crystal & symmetry & theory & result \\
\hline
monoclinic AcAs$_{4}$LaTh$_{2}$ & P2/m, monoclinic & r2SCAN+rVV10 & volume of the unit cell (Z = 1) 230.6 Å³ \\
NaLuS2 & R-3m & HSE06 & volume of the unit cell (hexagonal axes, Z = 3) 262.0 Å³ \\
orthorhombic Ga$_{9}$Mn$_{2}$Sc$_{3}$ & Immm, orthorhombic & r2SCAN & volume of the unit cell 465.1 Å³; number of atoms in the cell 28 \\
tetragonal CaO$_{2}$Zn & I4$_{1}$/amd, tetragonal & rigid-ion Morse (force field) & volume of the unit cell (16 atoms) 185.2 Å³; volume per atom 11.57 Å³ \\